Simulation summary

Task: estimate the PET-OMAD-S (machine-learned potential) result for ZnSiN2 (P3m1).
Answer: unit cell volume 41.84 Å³ and number of formula units Z 1

Q: What does r2SCAN+rVV10 give for SnF4 (I4/mmm)?
A: The volume of the unit cell is 126.6 Å³, the number of formula units Z is 2 and the volume per atom is 12.66 Å³.